Crystal  Symmetry  Functional  Result
C2LaZn3  P6/mmm, #191  r2SCAN+rVV10  cell volume 81.39 Å³; number of formula units Z 1
La2NiZn  Amm2  DFT-HSE06  unit cell volume (Z = 2) 209.5 Å³; volume per atom 26.18 Å³
W2N  P63/mmc  r2SCAN+SOC  cell volume (6 atoms) 72.65 Å³
B2Co3Sc  P6/mmm, #191  DFT-r2SCAN  volume of the conventional unit cell 60.36 Å³; number of atoms in the cell 6
BaS2  Cmmm  r2SCAN+D3(BJ)  unit cell volume (Z = 2) 173.7 Å³
distrontium germanide  Fm-3m, #225  OFR2  unit cell volume 433.2 Å³; number of formula units Z 4
Al8Cu4La  I4/mmm, #139  DFT-r2SCAN  volume of the conventional unit cell 402.5 Å³; number of atoms in the cell 26
C2SiW  Cm, #8  DFT-PBEsol  cell volume V (24 atoms) 276.5 Å³; volume per atom 11.52 Å³
CNNb4V2  P-3m1, #164  DFT-HSE06  unit cell volume (8 atoms) 114.0 Å³; volume per atom 14.25 Å³
SrAlGe  P-6m2  PET-MAD-S 1.6 (machine-learned potential)  unit cell volume 76.35 Å³; number of atoms in the cell 3
Al8LaZr  C2/m, #12  DFT-PBEsol  volume of the conventional unit cell 387.6 Å³; number of atoms in the cell 20
GeMoSi  I4mm, #107  DFT-PBEsol  cell volume V (Z = 2) 84.23 Å³